{"formula": "CaCl2-type CaBr2", "sg": "Pnnm", "xc": "r²SCAN+rVV10", "formation energy relative to the convex hull [meV per atom]": 6, "E_coh [eV per atom]": 4.02, "ρ [g cm⁻³]": 3.45, "observed": "cohesive energy 3.76 eV per atom (heats of formation), density 3.3 g/cm³ (298 K)"}
{"formula": "Mn4GeS8", "sg": "F222", "xc": "r²SCAN", "formation energy relative to the convex hull [meV per atom]": 67, "E_coh [eV per atom]": 3.84, "ρ [g cm⁻³]": 3.47}
{"formula": "Na3ScMo2O6", "sg": "C2/m", "xc": "r²SCAN+U", "formation energy relative to the convex hull [meV per atom]": 0.0, "ρ [g cm⁻³]": 4.77}
{"formula": "MnMgN2", "sg": "R-3m", "xc": "r²SCAN", "formation energy relative to the convex hull [meV per atom]": 0.0, "E_coh [eV per atom]": 4.48, "ρ [g cm⁻³]": 4.92}
{"formula": "C16H20S2", "sg": "C2221", "xc": "r²SCAN+rVV10", "formation energy relative to the convex hull [meV per atom]": 116, "E_coh [eV per atom]": 4.69, "ρ [g cm⁻³]": 1.42}
{"formula": "C12H22N4O2", "sg": "Fdd2", "xc": "r²SCAN+rVV10", "formation energy relative to the convex hull [meV per atom]": 184, "E_coh [eV per atom]": 4.39, "ρ [g cm⁻³]": 1.27}
{"formula": "U2Ba3O7", "sg": "C2", "xc": "r²SCAN+U", "formation energy relative to the convex hull [meV per atom]": 42, "ρ [g cm⁻³]": 7.41}
{"formula": "CrCs2Cl6", "sg": "P6_3mc", "xc": "r²SCAN+U+rVV10", "formation energy relative to the convex hull [meV per atom]": 64, "ρ [g cm⁻³]": 3.48}
{"formula": "Ba2GeO4", "sg": "Pnma", "xc": "r²SCAN", "formation energy relative to the convex hull [meV per atom]": 72, "E_coh [eV per atom]": 5.40, "ρ [g cm⁻³]": 4.95, "observed": "density 5.71 g/cm³ (orthorhombic)"}
{"formula": "Cs3Nd2TbTe6", "sg": "C2/m", "xc": "r²SCAN+rVV10", "remark": "4f levels left out", "formation energy relative to the convex hull [meV per atom]": 2, "ρ [g cm⁻³]": 5.52, "formation enthalpy with spin-orbit coupling [eV per atom]": -1.666}
{"formula": "YGaF6", "sg": "C2/m", "xc": "r²SCAN+rVV10", "formation energy relative to the convex hull [meV per atom]": 119, "E_coh [eV per atom]": 5.21, "ρ [g cm⁻³]": 4.51}
{"formula": "ReCs2Br4Cl2", "sg": "C2/m", "xc": "r²SCAN+rVV10", "formation energy relative to the convex hull [meV per atom]": 35, "E_coh [eV per atom]": 3.40, "ρ [g cm⁻³]": 4.87, "formation enthalpy with spin-orbit coupling [eV per atom]": -1.380}
{"formula": "BiGa2IrO8", "sg": "Cmmm", "xc": "r²SCAN", "formation energy relative to the convex hull [meV per atom]": 35, "E_coh [eV per atom]": 4.51, "ρ [g cm⁻³]": 8.34, "formation enthalpy with spin-orbit coupling [eV per atom]": -1.328}
{"formula": "InPbRbCl4", "sg": "I4mm", "xc": "r²SCAN+rVV10", "formation energy relative to the convex hull [meV per atom]": 127, "E_coh [eV per atom]": 3.17, "ρ [g cm⁻³]": 3.64, "formation enthalpy with spin-orbit coupling [eV per atom]": -1.430}
{"formula": "AgBF4", "sg": "Pnma", "xc": "r²SCAN", "formation energy relative to the convex hull [meV per atom]": 0.0, "E_coh [eV per atom]": 4.62, "ρ [g cm⁻³]": 4.58}
{"formula": "PtYSb", "sg": "F-43m", "xc": "r²SCAN", "formation energy relative to the convex hull [meV per atom]": 0.0, "E_coh [eV per atom]": 5.47, "ρ [g cm⁻³]": 9.44, "formation enthalpy with spin-orbit coupling [eV per atom]": -1.337}